r2SCAN+rVV10 run on Si36Ge8Se56 glass (remark: a learned potential made the glass) finished: vibrational entropy at 300 K = 4.02 k_B per atom, zero-point energy = 40.1 meV/atom
r2SCAN+rVV10 run on monoclinic Ni3PtTe8 [C2/m, monoclinic] finished: energy above hull = 9 meV/atom, cohesive energy = 3.69 eV/atom, states at Fermi level = 0.52 per eV per atom, unenhanced Sommerfeld coefficient = 14.6 mJ/(mol K²), density = 8.28 g/cm³, formation energy with spin-orbit coupling = -0.274 eV/atom
r2SCAN meta-GGA run on tetragonal RbLiZn2O3 [P4_2/mnm, tetragonal] finished: vibrational entropy (50 K) = 14.7 J/(mol K), vibrational entropy (100 K) = 48.3 J/(mol K), vibrational entropy (200 K) = 112.7 J/(mol K), vibrational entropy (298 K) = 164.5 J/(mol K), vibrational entropy (600 K) = 273.0 J/(mol K), vibrational entropy (1000 K) = 359.1 J/(mol K)
r2SCAN meta-GGA run on wurtzite GaAs [P63mc] finished: lowest optical phonon at the zone centre (negative if imaginary) = 53.20 cm⁻¹, mean linear thermal expansion coefficient at 300 K = 6.027 10⁻⁶/K, thermal expansion coefficient across the c axis at 300 K = 5.865 10⁻⁶/K, thermal expansion coefficient along the c axis at 300 K = 6.351 10⁻⁶/K, mean Grüneisen parameter at 300 K = 0.775, heat capacity at constant pressure at 300 K = 46.56 J/(mol K); vs lab value: GaAs (F-43m): linear thermal expansion coefficient 5.8 10⁻⁶/K (undoped), Grüneisen parameter 0.72 (298 K); GaAs (zincblende, F-43m): linear thermal expansion coefficient 6 10⁻⁶/K, linear thermal expansion coefficient 5.9 10⁻⁶/K (300 K), heat capacity 50.6 J/(mol K) (300 K)
PBEsol+DMFT run on CuNb2Sb3 [P-4m2] finished: electronic heat capacity coefficient γ = 10.032 mJ/(mol K²)
r2SCAN meta-GGA run on orthorhombic Ca2Au4Zn3 [Cmce, orthorhombic] finished: energy above hull = 6 meV/atom, cohesive energy = 3.06 eV/atom, states at Fermi level = 0.31 per eV per atom, unenhanced Sommerfeld coefficient = 6.66 mJ/(mol K²), density = 10.16 g/cm³, formation energy with spin-orbit coupling = -0.594 eV/atom
r2SCAN meta-GGA run on tetragonal Ta4FeP [P4/mcc, tetragonal] finished: energy above hull = 148 meV/atom, cohesive energy = 7.02 eV/atom, states at Fermi level = 0.46 per eV per atom, unenhanced Sommerfeld coefficient = 6.48 mJ/(mol K²), density = 14.37 g/cm³, formation energy with spin-orbit coupling = -0.388 eV/atom; vs lab value: density 14.45 g/cm³ (Nb4CoSi type, X-ray density, X-ray diffraction)
r2SCAN meta-GGA run on tetragonal Y2Cu3ZnAl4 [P-4m2, tetragonal] finished: energy above hull = 33 meV/atom, cohesive energy = 4.03 eV/atom, states at Fermi level = 0.43 per eV per atom, unenhanced Sommerfeld coefficient = 10.0 mJ/(mol K²), density = 5.18 g/cm³
r2SCAN meta-GGA run on hexagonal CaMg14Co [P-6m2, hexagonal] finished: energy above hull = 108 meV/atom, cohesive energy = 1.84 eV/atom, states at Fermi level = 0.42 per eV per atom, unenhanced Sommerfeld coefficient = 15.8 mJ/(mol K²), density = 2.01 g/cm³
r2SCAN meta-GGA run on tetragonal V4MoSb4 [I4/m, tetragonal] finished: energy above hull = 60 meV/atom, cohesive energy = 4.02 eV/atom, states at Fermi level = 0.87 per eV per atom, unenhanced Sommerfeld coefficient = 18.45 mJ/(mol K²), density = 7.42 g/cm³, formation energy with spin-orbit coupling = -0.183 eV/atom
r2SCAN meta-GGA run on orthorhombic Hf3Bi [Cmcm, orthorhombic] finished: energy above hull = 21 meV/atom, cohesive energy = 5.48 eV/atom, states at Fermi level = 0.84 per eV per atom, unenhanced Sommerfeld coefficient = 7.92 mJ/(mol K²), density = 13.45 g/cm³, formation energy with spin-orbit coupling = -0.116 eV/atom
r2SCAN meta-GGA run on NbFe4Au [F-43m] finished: energy above hull = 35 meV/atom, cohesive energy = 4.78 eV/atom, states at Fermi level = 0.95 per eV per atom, unenhanced Sommerfeld coefficient = 13.38 mJ/(mol K²), density = 10.51 g/cm³, formation energy with spin-orbit coupling = -0.039 eV/atom